DFT results

1. Cd2Sn2SbP3 (C2): derived from AMSET without the carriers' screening of phonons (r2SCAN's bands fitted to HSE06's, with spin-orbit coupling), and from the phonons' Boltzmann equation (r2SCAN) ZT_max (p-type, T = 600 K, κ_ph scaled from 300 K) 0.35
2. Cu₂HgZn₂Si₂Te₈ (#81), temperature: 600, bands: hse06, carriers: holes, doping: 19: derived from AMSET without the carriers' screening of phonons (r2SCAN's bands fitted to HSE06's, with spin-orbit coupling), and from the phonons' Boltzmann equation (r2SCAN) ZT_max (p-type, T = 600 K, κ_ph scaled from 300 K) 0.56
3. LiZrPtIn (F-43m), temperature: 600, bands: hse06, carriers: holes, doping: 19: derived from AMSET without the carriers' screening of phonons (r2SCAN's bands fitted to HSE06's, with spin-orbit coupling), and from the phonons' Boltzmann equation (r2SCAN) ZT_max (p-type, T = 600 K, κ_ph scaled from 300 K) 0.86
4. Ca3SnSe4 (R-3m), temperature: 600, bands: hse06, carriers: holes, doping: 19: derived from AMSET without the carriers' screening of phonons (r2SCAN's bands fitted to HSE06's, with spin-orbit coupling), and from the phonons' Boltzmann equation (r2SCAN) ZT_max (p-type, T = 600 K, κ_ph scaled from 300 K) 0.124